compound	symmetry	functional	remark	result
Nb1 W1	Cmmm, #65	DFT (PBEsol)	-	unit cell volume (4 atoms) 65.60 Å³
BaCo	R-3m	r²SCAN+rVV10	-	volume of the unit cell (hexagonal axes) 368.3 Å³; number of atoms in the cell 12; volume per atom 30.69 Å³
Ba2 Bi1	R-3m, #166	r2SCAN meta-GGA	-	cell volume V (hexagonal axes, Z = 3) 538.9 Å³; volume per atom 59.88 Å³
Co3 Cr1 Ta6 V2	Immm, #71	r2SCAN meta-GGA	doubtful	unit-cell volume 354.9 Å³; number of formula units Z 2
Cd1 Mg1 Se3 Zn1	P3m1, #156	PBEsol+D3(BJ)	-	cell volume (Z = 1) 148.0 Å³; volume per atom 24.67 Å³
ordered LaAs0.5Sb0.5	P63/mmc, #194	DFT (PBEsol)	-	volume of the unit cell (8 atoms) 252.3 Å³; volume per atom 31.54 Å³
Be1 O4 Pb1 Si1	Cc, #9	r2SCAN meta-GGA	-	unit cell volume (28 atoms) 346.6 Å³
pyrite-type palladium diselenide	-	DFT (PBEsol)	-	volume of the unit cell 238.8 Å³; number of atoms in the cell 12